compound & space group & functional & remark & result \\
\hline
trigonal SnSi7 & P3m1 & AM05 & - & unit cell volume 172.7 Å³; number of atoms in the cell 8 \\
monoclinic SrCaBi2B2S8 & Cm & DFT-PBEsol & doubtful: two programs disagree under PBEsol & unit cell volume 631.8 Å³; number of formula units Z 2 \\
HfZr3S8 & Pmmm & MACE-MPA-0 (machine-learned potential) & - & unit cell volume 244.7 Å³; number of formula units Z 1 \\
tetragonal CuZn2GaTe4 & I-42m & DFT-HSE06 & - & unit cell volume (16 atoms) 453.6 Å³ \\
orthorhombic RbZnP & Cmce & r²SCAN+rVV10 & - & unit cell volume (Z = 8) 653.5 Å³ \\
hexagonal CaRu3Si2 & P6/mmm & DFT-r2SCAN & - & unit cell volume (6 atoms) 97.32 Å³ \\
hexagonal MoPt5 & P-62m & EAM (force field) & - & unit cell volume (6 atoms) 92.14 Å³; volume per atom 15.36 Å³ \\
trigonal TiPt2Se4Te2 & P-3m1 & rVV10 & - & unit cell volume 215.7 Å³; number of atoms in the cell 9; volume per atom 23.97 Å³ \\
orthorhombic Pb2SnSSe2 & Imm2 & DFT-r2SCAN & - & unit cell volume (12 atoms) 333.8 Å³ \\
monoclinic In3Al2GaN3As3 & Cm & DFT-PBE & - & unit cell volume 476.8 Å³; number of formula units Z 2 \\
tetragonal La4AlInO & I4mm & SevenNet-0 (machine-learned potential) & - & unit cell volume (14 atoms) 418.0 Å³ \\
orthorhombic ZrInSn & Cmcm & PET-MAD-S 1.6 (machine-learned potential) & - & unit cell volume 272.3 Å³; number of atoms in the cell 12 \\
BaSrPb2O6 & I-42m & DFT-PBEsol & - & unit cell volume 303.1 Å³; number of atoms in the cell 20 \\
Nb2CdCl6 & C2/m & r²SCAN+D3(BJ)+SOC & - & unit cell volume (18 atoms) 389.2 Å³ \\
monoclinic AlB2P2As & C2 & DFT-HSE06 & - & unit cell volume 356.4 Å³; number of formula units Z 4; volume per atom 14.85 Å³ \\
Zr3Ru3GeSi2 & P-62m & DFT-PBEsol & - & unit cell volume 142.6 Å³; number of atoms in the cell 9; volume per atom 15.85 Å³ \\
monoclinic LiCoO2 (LCO) & C2 & DFT-r2SCAN & - & unit cell volume (40 atoms) 318.4 Å³ \\
tetragonal BaMnPd2 & P4/mmm & DFT-PBE & - & unit cell volume 85.70 Å³; number of formula units Z 1 \\
orthorhombic Ca2Pd2Li & Immm & HISS & - & unit cell volume 220.7 Å³; number of formula units Z 2; volume per atom 22.07 Å³ \\
monoclinic Y2In2SeS5 & Cm & rVV10 & - & unit cell volume 530.1 Å³; number of formula units Z 2 \\
orthorhombic InGa3PAs3 & Pmm2 & DFT-HSE06 & - & unit cell volume (8 atoms) 188.5 Å³ \\
orthorhombic HfZrTiN3 & Imm2 & DFT-r2SCAN & - & unit cell volume (Z = 2) 133.7 Å³ \\
SnHgS2 & P-3m1 & DFT (LDA) & - & unit cell volume 94.58 Å³; number of formula units Z 1; volume per atom 23.64 Å³ \\
tetragonal ThOs2Ge2 & I4/mmm & DFT-PBEsol & - & unit cell volume (10 atoms) 180.2 Å³ \\